DFT results

| formula | symmetry | method | result | measured |
|---|---|---|---|---|
| ScHfAg₆ | Pmm2 | DFT (r2SCAN) | interband imaginary permittivity ε″ at 0.5 eV 70; interband imaginary permittivity ε″ at 0.75 eV 38; interband imaginary permittivity ε″ at 1 eV 27; interband imaginary permittivity ε″ at 1.25 eV 20; interband imaginary permittivity ε″ at 1.5 eV 16; interband imaginary permittivity ε″ at 2 eV 17 | - |
| Ba2PdAuP2 | P-6m2 | r2SCAN+rVV10 | interband imaginary permittivity ε″ at 3 eV 6.7; interband imaginary permittivity ε″ at 5 eV 7.1 | - |
| BaGe2 | Pnma | DFT (r2SCAN) | crystallographic density D_x 5.10 g/cm³; energy above the convex hull of competing phases -60 meV/atom; energy of cohesion 3.90 eV/atom | density 5.14 g/cm³ (orthorhombic BaSi2 type) |
| HfFeB4 | Cmmm | DFT (r2SCAN) | magnetic moment per atom 0.00 μB per atom | - |